Calculated properties

r2SCAN+rVV10 gives AgTa2Te4 (Pm) an absorption of a small sphere in water (400 to 700 nm) of 10 μm²/μm³ and an absorption of a small sphere in water (700 to 1350 nm) of 5.2 μm²/μm³.

DFT (r2SCAN) predicts that Zr4PtC2 (Cmcm) has an absorption of a small sphere in water (400 to 700 nm) of 17 μm²/μm³ and an absorption of a small sphere in water (700 to 1350 nm) of 5.7 μm²/μm³.

DFT (r2SCAN) predicts that Mg8In3Bi2 (Cmmm) has an absorption of a small sphere in water (400 to 700 nm) of 11 μm²/μm³ and an absorption of a small sphere in water (700 to 1350 nm) of 3.8 μm²/μm³.

DFT (r2SCAN) predicts that IrCuGe4 (I4/mcm) has an absorption of a small sphere in water (400 to 700 nm) of 9.2 μm²/μm³ and an absorption of a small sphere in water (700 to 1350 nm) of 3.0 μm²/μm³.

DFT (r2SCAN) gives MgPd6In (P-6m2) an absorption of a small sphere in water (400 to 700 nm) of 19 μm²/μm³ and an absorption of a small sphere in water (700 to 1350 nm) of 5.3 μm²/μm³.

DFT (r2SCAN) predicts that Y2IrPtGa4 (Amm2) has an absorption of a small sphere in water (400 to 700 nm) of 17 μm²/μm³ and an absorption of a small sphere in water (700 to 1350 nm) of 5.9 μm²/μm³.

DFT (r2SCAN) predicts that Y2NiAl8 (P4/mmm) has an absorption of a small sphere in water (400 to 700 nm) of 10 μm²/μm³ and an absorption of a small sphere in water (700 to 1350 nm) of 5.3 μm²/μm³.

DFT (r2SCAN) predicts that Sr2Pt3ZnAl4 (P-4m2) has an absorption of a small sphere in water (400 to 700 nm) of 29 μm²/μm³ and an absorption of a small sphere in water (700 to 1350 nm) of 4.3 μm²/μm³.

DFT (r2SCAN) gives Sc5PdPt4 (P4/mmm) an absorption of a small sphere in water (400 to 700 nm) of 33 μm²/μm³ and an absorption of a small sphere in water (700 to 1350 nm) of 5.3 μm²/μm³.

r2SCAN+rVV10 gives SrLa6Te8 (Fm-3m) an absorption of a small sphere in water (400 to 700 nm) of 7.1 μm²/μm³ and an absorption of a small sphere in water (700 to 1350 nm) of 18 μm²/μm³.

DFT (r2SCAN) gives Mg3PdIn3Ge2 (P-62m) an absorption of a small sphere in water (400 to 700 nm) of 10 μm²/μm³ and an absorption of a small sphere in water (700 to 1350 nm) of 2.7 μm²/μm³.

DFT (r2SCAN) predicts that Y2ZrAu6 (C2/m) has an absorption of a small sphere in water (400 to 700 nm) of 18 μm²/μm³ and an absorption of a small sphere in water (700 to 1350 nm) of 6.6 μm²/μm³.

DFT (r2SCAN) gives CaZnGe (Pnma) an absorption of a small sphere in water (400 to 700 nm) of 8.9 μm²/μm³ and an absorption of a small sphere in water (700 to 1350 nm) of 1.9 μm²/μm³.

DFT (r2SCAN) predicts that SmCu2Sn2 (P4/nmm) has an absorption of a small sphere in water (400 to 700 nm) of 15 μm²/μm³ and an absorption of a small sphere in water (700 to 1350 nm) of 6.7 μm²/μm³.

r2SCAN+U gives BaYMn2O5 (P4/nmm) an absorption of a small sphere in water (400 to 700 nm) of 3.4 μm²/μm³ and an absorption of a small sphere in water (700 to 1350 nm) of 10 μm²/μm³.

r2SCAN+rVV10 predicts that La5AsTe4 (I4/mmm) has an absorption of a small sphere in water (400 to 700 nm) of 12 μm²/μm³ and an absorption of a small sphere in water (700 to 1350 nm) of 23 μm²/μm³.

DFT (r2SCAN) predicts that La2Cu4Ga3Ge (P-4m2) has an absorption of a small sphere in water (400 to 700 nm) of 21 μm²/μm³ and an absorption of a small sphere in water (700 to 1350 nm) of 5.8 μm²/μm³.

DFT (r2SCAN) predicts that CoPd (Cmmm) has an absorption of a small sphere in water (400 to 700 nm) of 14 μm²/μm³ and an absorption of a small sphere in water (700 to 1350 nm) of 4.4 μm²/μm³.

DFT (r2SCAN) gives NbAu8Al2 (C2/m) an absorption of a small sphere in water (400 to 700 nm) of 15 μm²/μm³ and an absorption of a small sphere in water (700 to 1350 nm) of 3.9 μm²/μm³.

DFT (r2SCAN) gives LaRhSi2 (P21/m) an absorption of a small sphere in water (400 to 700 nm) of 15 μm²/μm³ and an absorption of a small sphere in water (700 to 1350 nm) of 6.1 μm²/μm³.

DFT (r2SCAN) predicts that Cu7As (Fm-3m) has an absorption of a small sphere in water (400 to 700 nm) of 19 μm²/μm³ and an absorption of a small sphere in water (700 to 1350 nm) of 2.0 μm²/μm³.

DFT (r2SCAN) gives Y3SnN2 (P6_3/mmc) an absorption of a small sphere in water (400 to 700 nm) of 27 μm²/μm³ and an absorption of a small sphere in water (700 to 1350 nm) of 6.1 μm²/μm³.

DFT (r2SCAN) predicts that YMnC2 (Amm2) has an absorption of a small sphere in water (400 to 700 nm) of 15 μm²/μm³ and an absorption of a small sphere in water (700 to 1350 nm) of 4.5 μm²/μm³.

DFT (r2SCAN) gives Fe3Co4Ge (P4/mmm) an absorption of a small sphere in water (400 to 700 nm) of 13 μm²/μm³ and an absorption of a small sphere in water (700 to 1350 nm) of 5.8 μm²/μm³.

DFT (r2SCAN) predicts that Nb5Ir4Zn (P4/mmm) has an absorption of a small sphere in water (400 to 700 nm) of 8.9 μm²/μm³ and an absorption of a small sphere in water (700 to 1350 nm) of 6.1 μm²/μm³.

DFT (r2SCAN) gives Ru3Al2Sn (P4/mmm) an absorption of a small sphere in water (400 to 700 nm) of 14 μm²/μm³ and an absorption of a small sphere in water (700 to 1350 nm) of 14 μm²/μm³.

DFT (r2SCAN) gives Sc2ZrSe4 (C2/m) an absorption of a small sphere in water (400 to 700 nm) of 11 μm²/μm³ and an absorption of a small sphere in water (700 to 1350 nm) of 9.3 μm²/μm³.

DFT (r2SCAN) gives TiW5 (Cmmm) an absorption of a small sphere in water (400 to 700 nm) of 12 μm²/μm³ and an absorption of a small sphere in water (700 to 1350 nm) of 4.2 μm²/μm³.

DFT (r2SCAN) gives TaNb2AlB8 (P6/mmm) an absorption of a small sphere in water (400 to 700 nm) of 15 μm²/μm³ and an absorption of a small sphere in water (700 to 1350 nm) of 4.2 μm²/μm³.

DFT (r2SCAN) predicts that ScRuSn2 (I4/mmm) has an absorption of a small sphere in water (400 to 700 nm) of 12 μm²/μm³ and an absorption of a small sphere in water (700 to 1350 nm) of 4.3 μm²/μm³.

DFT (r2SCAN) predicts that SrPdSi (P2_13) has an absorption of a small sphere in water (400 to 700 nm) of 18 μm²/μm³ and an absorption of a small sphere in water (700 to 1350 nm) of 6.5 μm²/μm³.

DFT (r2SCAN) predicts that Hf2CuAu (P4mm) has an absorption of a small sphere in water (400 to 700 nm) of 10 μm²/μm³ and an absorption of a small sphere in water (700 to 1350 nm) of 4.9 μm²/μm³.